DFT results

At the r²SCAN+U level, Rb6NpO6 (space group R-3) shows a formation energy relative to the convex hull of 0.0 meV/atom and a density of 5.01 g cm⁻³.

According to r2SCAN, KBeP (space group Pnma, no. 62) has a formation energy relative to the convex hull of 0.0 meV/atom, a cohesive energy Ec of 3.27 eV/atom and a density of 1.93 g cm⁻³.

According to r2SCAN, BiScTeO6 (space group P-31c, no. 163) has a formation energy relative to the convex hull of 24 meV/atom, a cohesive energy Ec of 4.80 eV/atom, a density of 6.52 g cm⁻³ and a SOC-corrected formation energy of -1.887 eV/atom.

At the r2SCAN level, K6LiFe24S26Cl (space group Pmm2, no. 25) shows a formation energy relative to the convex hull of 0.0 meV/atom, a cohesive energy Ec of 4.20 eV/atom and a density of 3.55 g cm⁻³.

According to r²SCAN+U, ZnNiTe3O8 (space group C2) has a formation energy relative to the convex hull of 1 meV/atom, a density of 5.61 g cm⁻³ and a SOC-corrected formation energy of -1.284 eV/atom.

According to r2SCAN, MgAgAs-type ErPtSb (remark: 4f levels left out) has a formation energy relative to the convex hull of 0.0 meV/atom, a density of 11.55 g cm⁻³ and a SOC-corrected formation energy of -1.360 eV/atom.

At the r²SCAN+U level, Sr2CoPdO6 (space group P-1) shows a formation energy relative to the convex hull of 25 meV/atom and a density of 5.87 g cm⁻³.

According to r²SCAN+rVV10, KYHgCl6 (space group P-31c) has a formation energy relative to the convex hull of 42 meV/atom, a cohesive energy Ec of 3.53 eV/atom, a density of 3.33 g cm⁻³ and a SOC-corrected formation energy of -1.980 eV/atom.

According to r2SCAN, Li2Cu(AsO4)(CO3) (space group P21/m, no. 11) has a formation energy relative to the convex hull of 61 meV/atom, a cohesive energy Ec of 4.59 eV/atom and a density of 3.38 g cm⁻³.

At the r²SCAN+U level, Li6CoV(CO3)2(PO4)2 (space group Pm, no. 6) shows a formation energy relative to the convex hull of 72 meV/atom and a density of 2.90 g cm⁻³.

At the r2SCAN level, K2Mg(CO3)2 (space group R-3m) shows a formation energy relative to the convex hull of 0.0 meV/atom, a cohesive energy Ec of 5.30 eV/atom and a density of 2.80 g cm⁻³. When it is measured, the density is 2.671 g/cm³ (single crystal).

At the r²SCAN+rVV10 level, Cs3Ge2I4Br3 (space group Immm) shows a formation energy relative to the convex hull of 16 meV/atom, a cohesive energy Ec of 2.92 eV/atom, a density of 4.44 g cm⁻³ and a SOC-corrected formation energy of -1.183 eV/atom.

According to r²SCAN+rVV10, YAlTe3 (space group Ama2) has a formation energy relative to the convex hull of 38 meV/atom, a cohesive energy Ec of 4.19 eV/atom, a density of 4.58 g cm⁻³ and a SOC-corrected formation energy of -1.058 eV/atom.

According to r²SCAN+rVV10, C7H3Cl2N (space group C2/m) has a formation energy relative to the convex hull of 321 meV/atom, a cohesive energy Ec of 5.22 eV/atom and a density of 1.71 g cm⁻³.

At the r²SCAN+rVV10 level, Rb2LiAmBr6 (space group Fm-3m, no. 225) shows a formation energy relative to the convex hull of 44 meV/atom, a cohesive energy Ec of 3.37 eV/atom, a density of 4.52 g cm⁻³ and a SOC-corrected formation energy of -1.899 eV/atom.

At the r²SCAN+rVV10 level, cubic cesium strontium chloride (space group Pm-3m, no. 221) shows a formation energy relative to the convex hull of 36 meV/atom, a cohesive energy Ec of 4.01 eV/atom and a density of 3.05 g cm⁻³.